* LuNb0.5Ta0.5O4 (C2/c, monoclinic), disordered solid solution: DFT-r2SCAN avg. NN spacing (Nb–O) 1.89 Å, avg. NN spacing (Ta–O) 1.90 Å